Computed values

Formula  Space group  Functional  Result
Sr4ZnO5  I4  MACE-MPA-0 (machine-learned potential)  unit-cell volume (20 atoms) 326.1 Å³
ScPdNS  P4/mmm  mBEEF  unit-cell volume (Z = 1) 56.82 Å³
Cd5SSe4  R3m  DFT-LDA  unit-cell volume (hexagonal axes, 30 atoms) 806.6 Å³
Ra2Pa2O7  Cmcm  r2SCAN meta-GGA  unit-cell volume (44 atoms) 835.6 Å³
GaAl3P3Bi  R3m  HISS+SOC  unit-cell volume (hexagonal axes) 542.2 Å³; number of atoms in the cell 24
LaLuAl2O6  I-42m  PET-OMat-S (machine-learned potential)  unit-cell volume (20 atoms) 211.8 Å³
ScZrAl2  P4/mmm  r2SCAN meta-GGA  unit-cell volume 76.92 Å³; number of formula units Z 1
K3MgZn2As3O12  C2  MACE-MPA-0 (machine-learned potential)  unit-cell volume (Z = 2) 761.4 Å³; volume per atom 18.13 Å³